{"compound": "Ta2O5", "space_group": "Pmmn, no. 59", "system": "biaxial ε_∥ = -2%, (001) plane", "method": "r²SCAN", "remark": "without LO-TO splitting", "highest zone-center phonon frequency [cm-1]": 1065}
{"compound": "C7H4F2Se", "space_group": "P2_1/m, no. 11", "system": "pressurized to 0.5 GPa", "method": "rVV10", "remark": "without LO-TO splitting", "highest zone-center phonon frequency [cm-1]": 3122}
{"compound": "V2SiMoC4", "space_group": "P3m1, no. 156", "method": "r²SCAN", "remark": "without LO-TO splitting", "highest zone-center phonon frequency [cm-1]": 740}
{"compound": "TiFeCuIn", "space_group": "F-43m, no. 216", "method": "PET-OMat-S (machine-learned potential)", "remark": "not the ground state; without LO-TO splitting", "highest zone-center phonon frequency [cm-1]": 216}